At the HSE06 level, Al substituting for Sn in NiCuSn2 (P-3m1) (1 in 18) shows a density of states within about 0.4 eV of the Fermi level of 0.300 states/eV per atom.
At the PBEsol level, CoPt12Pd3 (P4/mmm) shows a density of states within about 0.4 eV of the Fermi level of 1.427 states/eV per atom, a spin polarisation near the Fermi level of -11.89 % and a largest spin moment on one atom of 2.051 μB.
At the r2SCAN+SOC level, Al replacing Zn (AlZn) in trigonal Zn3Co2Sc3 (No. 157) (sublattice concentration 1/9) shows a density of states within about 0.4 eV of the Fermi level of 0.784 states/eV per atom.
At the HSE06 level, Cu4MgCd3Bi4 (P-43m) shows a density of states within about 0.4 eV of the Fermi level of 0.230 states/eV per atom.
At the PBEsol level, hexagonal GaV3C2 (No. 194) shows a density of states within about 0.4 eV of the Fermi level of 0.519 states/eV per atom.
According to rMS-RPBEl, a neutral vacant Si site (VSi) (next to 2 Pt, 1 Si and 6 Ti) in monoclinic Pt4Ti3Si4 (No. 12) (periodic cell with 33 atoms) has a density of states within about 0.4 eV of the Fermi level of 0.485 states/eV per atom.
According to r²SCAN, KNaNbCl2Br4 (C2/m) (2 + 2 superlattice) has a density of states within about 0.4 eV of the Fermi level of 0.786 states/eV per atom.
At the optB88-vdW level, Zr6Ta3Ir2Rh (Cmmm) shows a density of states within about 0.4 eV of the Fermi level of 0.899 states/eV per atom.